DFT results

Formula	Space group	Functional	Remark	Result	measured
amorphous Sn73Zr27 oxide	-	r2SCAN+rVV10	a learned potential made the glass	vibrational entropy at 300 K 2.32 k_B per atom; zero-point energy 68.8 meV/atom	-
Ir5Nb	Cmmm	PBEsol+DMFT	-	electronic heat capacity coefficient γ 9.084 mJ/(mol K²)	-
rock-salt TiN	Fm-3m	PBEsol+DMFT	-	electronic heat capacity coefficient γ 2.354 mJ/(mol K²)	Sommerfeld coefficient 3.3 mJ/(mol K²) (B1, low-temperature specific heat)
AuPt2Mg3Y3	P-62m	r²SCAN	-	energy above hull 10 meV/atom; cohesive energy 4.50 eV/atom; states at Fermi level 0.80 per eV per atom; unenhanced Sommerfeld coefficient 16.92 mJ/(mol K²); density 7.91 g/cm³; formation energy with spin-orbit coupling -0.916 eV/atom	-